Computed values

tetragonal MgTaCo$_{2}$ [P4/mmm] by r2SCAN+rVV10 -> conventional cell volume 56.64 Å³, number of atoms in the cell 4